First-principles data

Within r²SCAN with HSE06's shift, amorphous Si–B–O (31.6 at.% Si, 2 at.% B and 66.3 at.% O) (remark: a learned potential made the glass) is found to have a calculated Tauc gap of 8.222 eV and a RI at 633 nm of 1.462.

Within r²SCAN with HSE06's shift, amorphous Si–B–O–N (35.6 at.% Si, 6.8 at.% B, 9.8 at.% O and 47.8 at.% N) (remark: a learned potential made the glass) is found to have a calculated Tauc gap of 4.565 eV and a RI at 633 nm of 1.939.

amorphous Hf74Y26 oxynitride with 16% N was studied in r²SCAN with HSE06's shift (remark: a learned potential made the glass), where its calculated Tauc gap equals 3.966 eV and its RI at 633 nm equals 2.172.

amorphous Ti–Al–La–O (18.5 at.% Ti, 9.1 at.% Al, 8.7 at.% La and 63.7 at.% O) was studied in r²SCAN with HSE06's shift (remark: a learned potential made the glass), where its calculated Tauc gap equals 4.406 eV and its RI at 633 nm equals 2.106.

amorphous Ti–Si–Nb–O (11.4 at.% Ti, 10.8 at.% Si, 9.5 at.% Nb and 68.3 at.% O) was studied in r²SCAN with HSE06's shift (remark: a learned potential made the glass), where its calculated Tauc gap equals 4.368 eV and its RI at 633 nm equals 1.965.

Within r²SCAN with HSE06's shift, amorphous Sn–In–O (21.4 at.% Sn, 14.3 at.% In and 64.3 at.% O) (remark: a learned potential made the glass) is found to have a calculated Tauc gap of 2.112 eV and a RI at 633 nm of 2.098.

amorphous GeTeSe (atomic ratio Ge:Te:Se = 22:70:8) was studied in r²SCAN with HSE06's shift (remark: a learned potential made the glass; this method failed a lab check: Tauc gap, between like materials), where its calculated Tauc gap equals 0.676 eV.